Calculated properties

compound & space group & case & theory & zero phonon line (hole capture at charge -1) [eV] & relaxation energy (hole capture at charge -1) [eV] & mean phonon energy (hole capture at charge -1) [meV] & lower bound on the Huang Rhys factor (hole capture at charge -1) & classical barrier to nonradiative capture (hole capture at charge -1) [eV] & emission peak if radiative (hole capture at charge -1) [eV] \\
\hline
AgK$_5$O$_2$S & P4/mmm, no. 123 & Ag monovacancy (VAg) & r2SCAN+rVV10 with HSE06 band edges & 1.59 & 0.56 & 29 & 19.3 & 0.46 & 1.02 \\